Calculated properties

According to MACE-MPA-0 (machine-learned potential), EuAg4Au in Cmmm has a unit-cell volume (Z = 2) of 264.1 Å³. At the r²SCAN level, LaMnAsO₆ in #149 shows a cell volume V of 110.1 Å³, a number of atoms in the cell of 9 and a volume per atom of 12.23 Å³.